LaMg<sub>2</sub>H<sub>7</sub> in P4<sub>1</sub>2<sub>1</sub>2
functional: r2SCAN
average E<sub>des</sub> (full H<sub>2</sub> desorption): 1.11 eV per molecule
theoretical weight loss on complete H<sub>2</sub> release: 3.63 %